Simulation summary

## monoclinic SrTa₂Si₄O₁₄ [Pc, monoclinic]
HSEsol results
cell volume (42 atoms): 586.3 Å³
volume per atom: 13.96 Å³

## tetragonal MgCdO₂ [P4/mmm, tetragonal]
r²SCAN results
cell volume: 46.54 Å³
number of formula units Z: 1
volume per atom: 11.63 Å³

## tetragonal NbZn₂Co [P4/mmm, tetragonal]
PBEsol results
cell volume (4 atoms): 54.48 Å³

## Ta [Im-3m]
RPBE results
cell volume (2 atoms): 37.22 Å³

## cubic SiO₂ [Pn-3m, cubic]
r²SCAN results
cell volume (Z = 2): 53.76 Å³

## Mg3CuO4 [Pm-3m]
r2SCAN-L results
cell volume (8 atoms): 74.00 Å³

## monoclinic CaCuP₂O₇ [P2₁/c, monoclinic]
r2SCAN+U results
cell volume (44 atoms): 518.3 Å³

## Y4Al2O9 [P21/c]
r²SCAN results
cell volume (60 atoms): 815.4 Å³

## monoclinic SrZn₅Se₆ [C2/m, monoclinic]
PET-OMat-S (machine-learned potential) results
cell volume (24 atoms): 536.3 Å³

## hexagonal MnSn [P6/mmm, hexagonal]
r²SCAN results
cell volume: 120.5 Å³
number of atoms in the cell: 6

## tetragonal KSbF₄ [P4/nmm, tetragonal]
r2SCAN+rVV10 results
cell volume (Z = 2): 211.3 Å³

## monoclinic Al₂SnSiO₇ [Cm, monoclinic]
rigid-ion Morse (force field) results
cell volume (22 atoms): 244.4 Å³
volume per atom: 11.11 Å³

## monoclinic MnPd₂ [C2/m, monoclinic]
r²SCAN results
remark: not the ground state
cell volume: 179.9 Å³
number of formula units Z: 4

## monoclinic In₅N₃As₂ [C2, monoclinic]
HSE06 results
cell volume (Z = 2): 393.9 Å³

## beta-Si₃N₄
r²SCAN results
cell volume: 145.6 Å³
number of atoms in the cell: 14

## monoclinic Mg₁₅Te₄Se₁₁ [P2₁, monoclinic]
r²SCAN results
cell volume (60 atoms): 1687 Å³